LaSc2Ga3 in No. 123 by DFT (r2SCAN) → unit-cell volume 126.7 Å³, number of formula units Z 1
ScInCO in P63mc by MS0 → conventional cell volume 112.0 Å³, number of atoms in the cell 8, volume per atom 14.00 Å³
Ir2Pd in No. 164 by DFT (r2SCAN) → cell volume 43.17 Å³, number of formula units Z 1, volume per atom 14.39 Å³
GaB2As3 in P3m1 by DFT (PBEsol) → unit cell volume (Z = 2) 197.0 Å³, volume per atom 16.42 Å³
Mg3CdTe4 in P-43m by optB88-vdW → unit cell volume 278.9 Å³, number of formula units Z 1
Al2AsSb in No. 115 by revTPSS → unit cell volume 104.5 Å³, number of atoms in the cell 4
InGa2AlP2As2 in Pm by GFN1-xTB (tight binding) → cell volume (8 atoms) 184.9 Å³, volume per atom 23.11 Å³
Na2MgSnTe4 in No. 10 by DFT (PBEsol) → unit cell volume (Z = 1) 232.2 Å³